{"compound": "cubic Rb₂Se", "method": "DFT-r2SCAN", "relative energy of the rutile form [meV per atom]": 113}